According to r2SCAN, the Ti–Ge(001) interface has an areal energy density of the interface of -1.01 J/m2.

At the r2SCAN level, Ba2Mg3GaGe4 [P-4m2] shows a barium 5p occupation number per atom of 6.0, a normalized first moment of the occupied Ba 5p projected density of states about E_F of -13.85 eV, a gallium 4s occupation number per atom of 1.3, a normalized first moment of the occupied Ga 4s projected density of states about E_F of -6.56 eV, a gallium 4p occupation number per atom of 2.2 and a normalized first moment of the occupied Ga 4p projected density of states about E_F of -3.96 eV.